Computed values

| Crystal | Symmetry | Functional | Result |
|---|---|---|---|
| orthorhombic scandium nickel silicide Sc3NiSi3 | Pnma, No. 62 | r2SCAN meta-GGA | plasma frequency 1.97 eV; vF,rms 2.19 ×10⁵ m/s; ρ0λ product 29.7 ×10⁻¹⁶ Ω m²; min. plasma freq. 1.78 eV; maximum plasma energy ħω_p 2.17 eV; ρ0λ along the best axis 24.4 ×10⁻¹⁶ Ω m² |
| NaGaTe2 | I4/mcm | r2SCAN+rVV10 | electron density-of-states effective mass 0.22 m_e; hole density-of-states effective mass 1.47 m_e; closest approach in energy of the next band to the lowest conduction band in the vicinity of the CBM 2.78 eV; electron effective mass in the lightest direction 0.21 m_e; heaviest principal electron mass 0.24 m_e; absolute CBM offset between spin channels 0.00 eV |